Calculated properties

- ordered Ta0.5Nb0.5 (space group Cmmm, #65): PBE volume of the conventional unit cell 72.86 Å³, number of atoms in the cell 4
- LiAlO2 (lithium aluminate) (space group Pna2_1, #33): SevenNet-0 (machine-learned potential) unit cell volume (16 atoms) 167.6 Å³
- K2O (potassium oxide) (space group R-3m, #166): rev-vdW-DF2 unit cell volume (hexagonal axes) 440.2 Å³, number of formula units Z 6
- Ba3Fe10SnO20 (space group C2/m, #12): r2SCAN+U unit cell volume (68 atoms) 962.2 Å³, volume per atom 14.15 Å³
- Ti4NbN5 (space group C2/m, #12): r²SCAN unit cell volume 195.6 Å³, number of formula units Z 2
- PrPdSi3 (space group I4mm, #107): r²SCAN unit cell volume 181.0 Å³, number of atoms in the cell 10
- U3Rh4P4 (space group Immm): r²SCAN unit cell volume 358.6 Å³, number of formula units Z 2
- Al3B3N4As2 (space group Cm): LDA unit cell volume 326.8 Å³, number of formula units Z 2
- ScZr2As (space group P4_2/n, #86): r²SCAN volume of the unit cell (Z = 8) 666.6 Å³
- Rb2AgCrI6 (space group P-3m1, #164): PBEsol cell volume V (Z = 1) 378.7 Å³
- Sn2PtS6 (space group P-3m1, #164): rev-vdW-DF2 unit-cell volume (Z = 1) 193.3 Å³, volume per atom 21.48 Å³
- LiCa4Sb3O (space group I4/mcm, #140): r2SCAN+rVV10 cell volume V (Z = 4) 907.9 Å³, volume per atom 25.22 Å³
- Zr2TiSe4S2 (space group C2/m, #12): rVV10 volume of the unit cell (Z = 2) 432.3 Å³
- YMo6S8 (space group R-3, #148): vdW-DF2 unit cell volume (hexagonal axes, Z = 3) 895.0 Å³, volume per atom 19.89 Å³
- Ti3NbPd8 (space group C2/m, #12): PBEsol cell volume V 359.7 Å³, number of atoms in the cell 24
- NaAgAl2(CO3)2(OH)4 (space group C2/m): r²SCAN unit-cell volume 395.6 Å³, number of atoms in the cell 40
- MnCo4Te6 (space group R-3, #148): PET-OMat-S (machine-learned potential) (remark: not the ground state) unit cell volume (hexagonal axes) 649.6 Å³, number of atoms in the cell 33
- Ba3Cu3Si2 (space group R-3m, #166): rev-vdW-DF2 unit-cell volume (hexagonal axes, 24 atoms) 583.9 Å³
- Nd2O2Te (space group I4/mmm): PBE unit cell volume (10 atoms) 216.0 Å³
- 3R-gallium selenide: PET-OMat-S+D3(BJ) (machine-learned potential) unit-cell volume (hexagonal axes, 12 atoms) 293.9 Å³
- SnGeSiS6 (space group P6_322, #182): r2SCAN+rVV10 cell volume 404.3 Å³, number of atoms in the cell 18
- Pd2CuSn4 (space group R-3m): PBEsol unit cell volume (hexagonal axes) 429.3 Å³, number of atoms in the cell 21
- LaGa6Al (space group P4/mmm, #123): PBEsol unit cell volume (Z = 1) 156.8 Å³
- Sr4GdBiO8 (space group P2/m, #10): r²SCAN volume of the unit cell (14 atoms) 223.7 Å³, volume per atom 15.98 Å³
- Co2NiSi6 (space group Immm): PBEsol unit-cell volume (18 atoms) 226.5 Å³, volume per atom 12.58 Å³
- TaFe2 (space group P6_3/mmc, #194): RPBE cell volume V 160.3 Å³, number of formula units Z 4
- LaAg2Al3 (space group P6/mmm): r²SCAN volume of the unit cell 119.1 Å³, number of formula units Z 1, volume per atom 19.85 Å³
- CaBi2HfO6 (space group R3, #146): MS-B86bl unit cell volume (hexagonal axes) 461.2 Å³, number of atoms in the cell 30
- GaAl2P2N (space group Imm2): HSE06 cell volume (12 atoms) 200.7 Å³, volume per atom 16.72 Å³
- ordered Si0.5Ge0.5O2 (space group Pmn2_1, #31): PBEsol cell volume (12 atoms) 103.6 Å³
- NbIr3 (space group Pm-3m): PET-OMat-S (machine-learned potential) unit cell volume (Z = 1) 60.65 Å³
- TaSiC2 (space group Pm): PET-OMAD-S (machine-learned potential) conventional cell volume 243.6 Å³, number of atoms in the cell 20